{"compound": "La3Rh2In3", "space_group": "P-62m", "method": "SevenNet-0 (machine-learned potential)", "conventional cell volume [Å³]": 208.6, "number of atoms in the cell": 8}
{"compound": "pyrochlore Lu2Ti2O7", "space_group": "Fd-3m", "method": "DFT-r2SCAN", "volume of the conventional unit cell (88 atoms) [Å³]": 999.7}
{"compound": "Al₃Rh₄Ti", "space_group": "P4/mmm", "method": "DFT-r2SCAN", "unit cell volume (Z = 1) [Å³]": 108.9}
{"compound": "Sn₃GeO₄", "space_group": "Cm", "method": "rev-vdW-DF2", "unit cell volume [Å³]": 273.1, "number of formula units Z": 2}